Calculated properties

* In3Ga3SSe5 (space group Cm): r2SCAN+D3(BJ) unit-cell volume 640.2 Å³, number of formula units Z 2
* Cs₂Na₂OAt₂ (space group No. 139): r2SCAN unit-cell volume 521.8 Å³, number of atoms in the cell 14
* Sr₂Br₃F₁₃ (space group No. 2): PBE0 unit cell volume 712.1 Å³, number of atoms in the cell 36
* GeSi₃ (space group No. 51): GFN1-xTB (tight binding) unit-cell volume 179.8 Å³, number of formula units Z 2